Calculated properties

DFT (r2SCAN) predicts that Ca2Pd4CuAs3 in P-4m2 has an average Bader volume of Ca of 13.9 Å³, an average Bader volume of Pd of 20.1 Å³, an average Bader volume of Cu of 14.6 Å³ and an average Bader volume of As of 20.6 Å³. r2SCAN+U gives CoO in R-3m a phonon cut-off frequency ν_max of 552 cm-1, a maximum longitudinal phonon frequency at the Gamma point of 545 cm-1, an average phonon frequency of 296 cm-1, a Debye temp. (from avg. phonon frequency) of 568 K, a largest gap in the phonon spectrum of 0 cm-1 and a zero-point vibrational energy (ZPVE) of 55.0 meV per atom. In experiments on CoO (Fm-3m), the Debye temperature is 517 K (298 K, from elastic constants). In experiments on CoO (NaCl structure, Fm-3m), the zone-centre LO phonon is 542 cm⁻¹. hybrid DFT (HSE06) gives Cs4NaMn3Br12 in Im-3m a maximum magnitude of the atomic-sphere moment μ(Mn) of 4.39 μB. r2SCAN+SOC predicts that V2TaWGe8 in P-1 has a calculated energy gap of 0.0 eV. r2SCAN+SOC gives ScInS2 in R3m (remark: The undoped crystal's own electrons and holes change the coefficient by 10 μV/K or more up to 10¹⁸ per cm³ at 600 K and up to 10¹⁹ at 900 K, and the second set's often at heavier doping and lower temperature too. Those values hang on the gap, and on giving electrons and holes the same relaxation time. r2SCAN usually makes a gap too narrow. HSE06 gives these bands a gap of 0.88 eV) a Seebeck coefficient S of the undoped material at 300 K of 31 uV/K, a Seebeck coefficient S of the undoped material at 600 K of 21 uV/K and a Seebeck coefficient S of the undoped material at 900 K of 32 uV/K. r2SCAN+U+rVV10 predicts that V2O3F3 in Cm has an elastic stiffness constant C46 of -1.7 GPa. DFT (r2SCAN) predicts that WAl5 in P6_322 has a λep of 0.16, a Σλ_ν/λ for the three lowest phonon branches (ν = 1–3) of 18 %, a Tc of 0.00 K, a superconducting Tc from anisotropic theory of 0.00 K, an electronic heat capacity coefficient renormalised by electron-phonon coupling of 2.5 mJ/(K² mol of formula units) and an electronic density of states N(EF) for both spin directions of 0.15 per eV per atom. DFT (r2SCAN) predicts that MgIrAgIn in F-43m (remark: metallic, and in good metals electrons carry most of the heat) has an electronic thermal conductivity κe at 300 K estimated using the Wiedemann-Franz law of 86 W/m·K, a Pugh's ratio B/G of 3.79, a longitudinal elastic wave velocity (vl) of 4.02 km s⁻¹, a shear sound velocity of 1.78 km s⁻¹, an average sound velocity of 2.00 km s⁻¹, a Debye temperature (ΘD) of 232 K and a minimal lattice thermal conductivity (k_min) of 0.64 W/m·K. DFT (r2SCAN) predicts that KSb4F13 in I-4 has an effective mass of holes in the a–b plane of 7.3 mₑ and a c-axis hole mass mh,c of 6.0 mₑ. DFT (r2SCAN) predicts that a ruthenium-for-iron substitution (next to 6 Fe and 2 Mn) in MnFe4Co2 in Fmm2 (x_Ru = 12.5%) (remark: doubtful) has a density of states within about 0.4 eV of the Fermi energy of 0.588 states/eV per atom, a spin polarization near EF of -17.72 %, a total magnetic moment per cell of 30.31 μB and a largest single-site spin moment (m_max) of 3.291 μB. r2SCAN+D3(BJ) gives InGaAl3N5 in R3m a calculated Eg (direct) of 1.496 eV. r2SCAN+rVV10 predicts that C22H20CoN6O10 in P-1 has a magnetic moment per atom of 0.1 Bohr magnetons per atom. DFT (r2SCAN) predicts that the (10-1) surface of CeErS3 in P21/m (ending in S (out of CeS) over S, Er, Ce (out of CeS) and ErS2) (remark: 4f moments left out) has a sphere-integrated magnetic moment of the topmost cerium atoms of 0.84 μB. PBE0 gives Ti on Hf's site next to interstitial H in HfSiO4 in I41/amd a (+/0) charge transition level above the VBM of 3.71 eV, a (0/2-) charge transition level above the VBM of 5.64 eV and a (2-/3-) charge transition level above the VBM of 6.94 eV. r2SCAN with HSE06 band edges predicts that C on As's site in B6As in R-3m (in the growth that favours it most) has a defect formation energy with EF halfway between the VBM and CBM of 1.05 eV. DFT (r2SCAN) predicts that Hf3Cu6Ga5 in Immm has a width of the energy range where the principal components of Re ε differ in sign of 0.00 eV and an interband ε2 averaged over 800–2500 nm of 39. DFT (r2SCAN) predicts that NaNd2IrO6 in P2_1/c (at 600 kelvin) has a κL of 1.8 W/m·K, an isotopically pure lattice thermal conductivity of 1.8 W/m·K, a lattice thermal conductivity of a polycrystal with 100 nm grains of 1.5 W/m·K, a lattice contribution to the thermal diffusivity of 0.58 mm²/s, an isochoric heat capacity per unit volume of 3.01 MJ/(m³ K) and a Cv-weighted anharmonic phonon linewidth as % of frequency of 6.1. PBE0 gives Cd2Zn5Te7 in R3m a calculated Eg (direct) of 2.395 eV. r2SCAN+U gives MgZnNiTi3O9 in P3 (at 600 kelvin) a median mean free path of heat-carrying phonons of 16 nm, a median heat-carrier speed of 4.1 km s⁻¹ and a median τ of heat-carrying phonons of 3.2 ps. hybrid DFT (HSE06) predicts that Na2CeVCl8 in P2/m has a maximum magnitude of the atomic-sphere moment μ(V) of 1.75 μB and a maximum magnitude of the atomic-sphere moment μ(Ce) of 0.98 μB. DFT (r2SCAN) gives La4PtAl12 in Im-3m an electronic DOS at the Fermi energy of 0.22 per eV per atom. r2SCAN+rVV10 gives AuSbSe in Pc a calculated monolayer band gap of 1.56 eV, a calculated minimum direct band gap of the monolayer of 1.61 eV and a calculated SOC-included band gap Eg of the monolayer of 1.51 eV. DFT-PBEsol predicts that BeMgO2 in I-42d has a lattice parameter a of 4.309 angstrom, a unit-cell edge length c of 7.814 angstrom, a crystal density of 2.990 g/cc and an average nearest-neighbor distance ⟨dNN⟩ of 1.747 angstrom. DFT (r2SCAN) predicts that the (010) surface of SrY2RhO6 in P21/c (ending in O over O, O and Y) has a sphere-integrated magnetic moment of the topmost rhodium atoms of 0.43 μB. r2SCAN with HSE06 band edges predicts that a holmium-for-zinc substitution in brannerite-type ZnV2O6 (remark: further charges may be stable) has an unpaired electron count excluding 4f shells at charge +1 of 0.00 and an unpaired electron count excluding 4f shells at charge 0 of 1. DFT (r2SCAN) predicts that CaAu2ZnGa in I-4m2 has an average Bader volume of Ca of 14.3 Å³, an average Bader volume of Au of 27.7 Å³, an average Bader volume of Zn of 14.9 Å³ and an average Bader volume of Ga of 16.4 Å³. DFT (r2SCAN) gives CaPtAuGe2 in P4/nmm a reflectance at a wavelength of 450 nm of 49 %, a reflectance at a wavelength of 550 nm of 54 %, a reflectance at a wavelength of 633 nm of 59 % and a reflectance at a wavelength of 650 nm of 59 %. MACE-MPA-0 (machine-learned potential) gives La2Y2PTeSe2 in Pm (1 + 1 superlattice) a θD^el of 273.8 K. DFT (r2SCAN) gives Y3Si2O8Cl in Pnma an average Bader volume of Y of 12.5 Å³, an average Bader volume of Si of 2.8 Å³, an average Bader volume of O of 14.9 Å³ and an average Bader volume of Cl of 26.1 Å³. r2SCAN+rVV10 gives Fm-3m Ag(110) on Cmc21 ZrGeTe4(010) a shortest film–substrate distance of 2.75 angstrom and a dipole-induced potential shift at the interface of -0.375 eV. DFT (r2SCAN) predicts that Co4RuGa5 in P4/mmm has a compression modulus of 179 GPa. HSE03 gives La4Ga2O in I4/mmm a minimum optical phonon frequency ω_min at the Γ point (imaginary modes negative) of 16.39 cm-1.